Task: estimate the r2SCAN+rVV10 result for tetragonal Cs2PtCl4 (space group P4/mmm) (T/K = 300).
Answer: median free path (heat carriers) 16 nm, median speed (heat carriers) 1.3 km/s and median lifetime (heat carriers) 12 ps

Task: estimate the DFT-r2SCAN result for Y3Mg2Sb3O14 (space group R-3m).
Answer: energy above hull 0.0 meV/atom, cohesive energy 5.58 eV/atom, density 5.64 g/cm³ and formation energy with spin-orbit coupling -2.704 eV/atom

Task: estimate the DFT-PBEsol result for monoclinic Sr2Sc2O5 (space group C2/m) (at a pressure of 5 GPa).
Answer: lowest optical phonon at the zone centre (negative if imaginary) 122.2 cm⁻¹, mean electronic relative permittivity 4.318 and long-wavelength refractive index (mean over directions) 2.078

Task: estimate the DFT-r2SCAN result for Cl incorporated on the C sublattice neighboring a Si antisite on the C site (Cl_C–Si_C) in 4H-SiC.
Answer: transition level above valence band (+3/+2) 1.35 eV, transition level above valence band (+2/+1) 1.81 eV, transition level above valence band (+1/0) 2.08 eV and transition level above valence band (0/-1) 2.38 eV

Task: estimate the r2SCAN+rVV10 shifted to the HSE06 gap result for orthorhombic KCaBr3 (space group Cmcm).
Answer: onset of direct absorption at 1 per μm 5.88 eV, calculated onset above band gap 0.09 eV, onset of direct absorption at 10 per μm 6.56 eV, direct absorption at 589 nm 0.00 per μm and efficiency of an ideal solar cell 0.5 μm thick by direct absorption 0.0 %

Q: What does DFT-r2SCAN give for Ni5GaS (space group P4/mmm)?
A: The permittivity at 633 nm (ε1) is -7.8 and the permittivity at 633 nm (ε2) is 23.

Q: What does DFT-r2SCAN give for the 121Sb Mössbauer spectrum of MnTiSb2O8 (space group Cmmm)?
A: The isomer shift against InSb (Sb) is 7.59 mm/s, the quadrupole coupling (Sb) is -4.71 mm/s, the field gradient Vzz (Sb) is 10.8 ×10²¹ V/m² and the field gradient's asymmetry (Sb) is 0.65.

Q: What does r2SCAN+rVV10 give for tetragonal LiUO2(AsO4)·4H2O (space group P4/n)?
A: The electrons per atom (filled shells, U 6d) is 1.7, the band centre from the valence band top (filled shells, U 6d) is -2.89 eV, the electrons per atom (filled shells, U 5f) is 2.6, the band centre from the valence band top (filled shells, U 5f) is -1.28 eV, the electrons per atom (filled shells, H 1s) is 0.4 and the band centre from the valence band top (filled shells, H 1s) is -6.17 eV.

Task: estimate the r2SCAN+U result for orthorhombic AgNi2CoF8 (space group Cmmm).
Answer: calculated least direct gap 0.07 eV

Q: What does DFT-r2SCAN give for V2Pd6Au (space group C2/m)?
A: The electrons per atom (filled shells, V 3d) is 3.7, the band centre from the Fermi level (filled shells, V 3d) is -1.77 eV, the electrons per atom (filled shells, Pd 4d) is 9.3, the band centre from the Fermi level (filled shells, Pd 4d) is -2.98 eV, the electrons per atom (filled shells, Au 5d) is 9.6 and the band centre from the Fermi level (filled shells, Au 5d) is -4.86 eV.

Q: What does DFT-r2SCAN give for Pt3Cd (space group Pm-3m)?
A: The shear modulus is 55.4 GPa, the Young's modulus is 153 GPa, the Poisson ratio is 0.38, the density is 18.1 g/cm³, the hydrostatic bulk modulus is 211 GPa and the universal anisotropy index is 0.64.

Q: What does MS-B86bl give for hexagonal Hf2ZrW3N6 (space group P-62m)?
A: The volume is 11.0 Å³ per atom.

Task: estimate the DFT-r2SCAN result for cubic YV31C32 (space group Pm-3m).
Answer: density 5.85 g/cm³, energy above competing phases 120 meV/atom, cohesive energy 6.62 eV/atom and states at Fermi level 0.48 per eV per atom

Task: estimate the DFT-r2SCAN result for cubic MgZrAu2 (space group Fm-3m).
Answer: absorption of a small sphere in water (400 to 700 nm) 22 μm²/μm³ and absorption of a small sphere in water (700 to 1350 nm) 7.0 μm²/μm³

Task: estimate the DFT-r2SCAN result for cubic Ir2NiGa (space group Fm-3m).
Answer: absorption of a small sphere in water (400 to 700 nm) 12 μm²/μm³ and absorption of a small sphere in water (700 to 1350 nm) 3.8 μm²/μm³

Task: estimate the r2SCAN+rVV10 result for triclinic C20H18N4O15P2V4 (space group P-1).
Answer: magnetic moment 0.00 μB per atom

Q: What does r2SCAN+rVV10 give for the (111) surface of Ba12Ga3O4 (space group Im-3)?
A: The surface energy is 0.56 J/m².

Task: estimate the r2SCAN+U result for trigonal BiFeSbO6 (space group P312) (T/K = 600) (remark: metallic, and in good metals electrons carry most of the heat; the lattice part leaves out scattering by electrons, so may be too high).
Answer: lattice thermal conductivity within one 100 nm grain (a) 2.3 W/(m K), lattice thermal conductivity within one 100 nm grain (b) 2.3 W/(m K) and lattice thermal conductivity within one 100 nm grain (c) 1.9 W/(m K)

Task: estimate the Boltzmann equation in the hybrid HSE06 result for LiSnP (space group R-3m) (remark: without scattering by electrons; metallic, and in good metals electrons carry most of the heat; the lattice part leaves out scattering by electrons, so may be too high).
Answer: ratio of the best direction's lattice thermal conductivity to the worst's at 300 K by the Boltzmann equation in HSE06 1.48, lattice thermal conductivity in its worst direction at 300 K by the Boltzmann equation in HSE06 2.66 W/(m K) and mean lattice thermal conductivity in HSE06 at 300 K 3.51 W/(m K)

Q: What does DFT-r2SCAN give for monoclinic Sc3Hf2N4 (space group C2/m) (remark: metallic, and in good metals electrons carry most of the heat)?
A: The bulk over shear modulus is 1.48, the longitudinal sound speed is 6.77 km/s, the transverse sound speed is 4.03 km/s, the mean sound speed is 4.47 km/s, the Debye temperature is 568 K and the minimum lattice thermal conductivity is 1.5 W/(m K).

Q: What does r2SCAN+U give for trigonal ScInMo2O8 (space group P-3m1) (remark: has imaginary modes)?
A: The most imaginary phonon frequency is -57 cm-1 and the highest phonon frequency is 983 cm-1.

Task: estimate the a dielectric-dependent hybrid + SOC result for NaSbO3/PbZr0.25Ge0.75O3 on PbZr0.25Ge0.75O3(001) (remark: this method failed a lab check: barrier for electrons).
Answer: electron barrier from the first layer into the second 1.408 eV

Q: What does r2SCAN+U give for Ba2NiPdO5 (space group Cmc21)?
A: The nearest neighbours (Ni–O) is 1.87 Å, the nearest neighbours (Pd–O) is 2.00 Å and the nearest neighbours (Ba–O) is 2.64 Å.

Task: estimate the DFT-PBEsol result for tetragonal RbMg4P2Bi (space group P4/mmm) (remark: doubtful).
Answer: hole mass (harmonic mean over directions) 0.321 m_e

Q: What does DFT-PBEsol give for rhombohedral Pb4CdS5 (space group R-3m)?
A: The hole mass (harmonic mean over directions) is 0.227 m_e.

Task: estimate the DFT-r2SCAN result for tetragonal Sr2Ni4GeP3 (space group P4mm).
Answer: width of hyperbolic range 0.00 eV and mean interband ε2 from 800 to 2500 nm 24

Q: What does DFT-r2SCAN give for cubic BaRhP (space group P2_13)?
A: The formation energy is -1.13 eV per atom.

Q: What does r2SCAN with HSE06 band edges give for the F self-interstitial (F_i) in orthorhombic BaGaF5 (space group P2_12_12_1)?
A: The zero phonon line (electron capture at charge 0) is 5.30 eV, the relaxation energy (electron capture at charge 0) is 2.51 eV, the emission peak if radiative (electron capture at charge 0) is 2.79 eV and the emission width at 300 K (electron capture at charge 0) is 0.95 eV.

Task: estimate the DFT-r2SCAN result for hexagonal RbZnBe3F9 (space group P-6c2).
Answer: rms displacement at 298 K (Rb, c) 0.204 Å, rms displacement at 298 K (Rb, perpendicular to c) 0.134 Å, rms displacement at 298 K (Zn, c) 0.098 Å, rms displacement at 298 K (Zn, perpendicular to c) 0.105 Å, rms displacement at 298 K (Be, c) 0.112 Å and rms displacement at 298 K (Be, perpendicular to c) 0.100 Å

Q: What does r2SCAN, from the Fermi surface give for tetragonal ZrGeSb (space group P4/nmm)?
A: The mean plasma frequency is 4.43 eV.

Q: What does r2SCAN+U ΔSCF, scaled to measurement give for monoclinic Y4Si2O7N2 (space group P2_1/c)?
A: The estimated energy of Ce³⁺'s lowest 4f-5d absorption is 2.96 eV.

Task: estimate the DFT-r2SCAN result for tetragonal TiTa5Ir2 (space group P-4m2).
Answer: mean interband ε2 from 800 to 2500 nm 49